r2SCAN meta-GGA run on Au1 Sc1 Zn4 (P6/mmm) finished: d_NN(Zn–Zn) = 2.51 angstrom, nearest-neighbour Au–Zn distance = 2.89 angstrom, nearest-neighbour Sc–Au distance = 2.90 angstrom
r2SCAN meta-GGA run on Ir2 Y2 Zn3 (C2/m) finished: nearest-neighbour Ir–Zn distance = 2.55 angstrom, nearest-neighbour Y–Ir distance = 2.86 angstrom
r2SCAN meta-GGA run on Ca1 Ge1 Ir1 (Pnma) finished: nearest-neighbour Ir–Ge distance = 2.51 angstrom, nearest-neighbour Ca–Ge distance = 3.00 angstrom
r²SCAN+rVV10 run on Ca6IrSb2 (P-62m) finished: nearest-neighbour Ca–Ir distance = 2.98 angstrom, nearest-neighbour Ca–Sb distance = 3.17 angstrom
r2SCAN meta-GGA run on In1 Pd2 Rh1 Sn2 Y3 (Amm2) finished: nearest-neighbour Rh–Sn distance = 2.72 angstrom, nearest-neighbour Rh–In distance = 2.80 angstrom, nearest-neighbour Pd–Sn distance = 2.87 angstrom, nearest-neighbour Y–Pd distance = 3.01 angstrom
r2SCAN meta-GGA run on B4 Rh1 Y1 (Pbam) finished: d_NN(B–B) = 1.71 angstrom, nearest-neighbour Rh–B distance = 2.25 angstrom, nearest-neighbour Y–B distance = 2.63 angstrom
r2SCAN meta-GGA run on pyrite-type PdAs2 finished: d_NN(As–As) = 2.42 angstrom, nearest-neighbour Pd–As distance = 2.52 angstrom
r²SCAN+U run on Cr2 Mn1 O6 Ti1 (R3) finished: nearest-neighbour Ti–O distance = 1.91 angstrom, nearest-neighbour Cr–O distance = 1.96 angstrom, nearest-neighbour Mn–O distance = 2.05 angstrom
r²SCAN+rVV10 run on Br1 C5 O5 Tc1 (Pnma) finished: nearest-neighbour C–O distance = 1.13 angstrom, nearest-neighbour Tc–C distance = 1.91 angstrom, nearest-neighbour Tc–Br distance = 2.63 angstrom
r2SCAN meta-GGA run on C1 Te1 Y4 (C2/c) finished: nearest-neighbour Y–C distance = 2.42 angstrom, nearest-neighbour Y–Te distance = 3.03 angstrom
r2SCAN meta-GGA run on L12 LaPb3 finished: nearest-neighbour La–Pb distance = 3.50 angstrom
r²SCAN+rVV10 run on Np1 Pu1 Se4 Tl2 (P2/m) finished: nearest-neighbour Np–Se distance = 2.93 angstrom, nearest-neighbour Pu–Se distance = 2.93 angstrom, nearest-neighbour Tl–Se distance = 3.31 angstrom